First-principles data

Mg5O6Sn (Cm) / GGA-PBEsol / volume of the conventional unit cell (Z = 2) 314.2 Å³
Pb5Se2Te3 (Immm) / PET-OMat-S (machine-learned potential) / cell volume 664.7 Å³ / number of formula units Z 2
IrMgZn2 (Fm-3m) / r²SCAN+SOC / cell volume V 230.7 Å³ / number of atoms in the cell 16 / volume per atom 14.42 Å³
Sr2PbS3 (Immm) / MACE-MPA-0 (machine-learned potential) / unit cell volume 331.0 Å³ / number of atoms in the cell 12 / volume per atom 27.58 Å³
GaLa3Mg2 (Cmmm) / r²SCAN / cell volume V (12 atoms) 356.5 Å³
YNi2Si2 (I4/mmm) / r²SCAN+rVV10 / volume of the unit cell (Z = 2) 146.8 Å³
As3SbSn2Zn2 (C2) / HSE06 / volume of the unit cell (16 atoms) 431.6 Å³
AsAu (P-3m1) / r²SCAN / conventional cell volume 86.33 Å³ / number of atoms in the cell 4
Sc2O3 (R-3c) / MACE-MPA-0 (machine-learned potential) / unit-cell volume (hexagonal axes, Z = 6) 358.6 Å³
AlIn2Mn3 (P2/m) / MACE-MPA-0 (machine-learned potential) / volume of the unit cell 97.20 Å³ / number of atoms in the cell 6
In3LaZn (I-4m2) / r²SCAN / cell volume V 254.4 Å³ / number of formula units Z 2 / volume per atom 25.44 Å³
Ga5N2AsSb2 (Cm) / LDA / volume of the conventional unit cell 376.7 Å³ / number of atoms in the cell 20 / volume per atom 18.83 Å³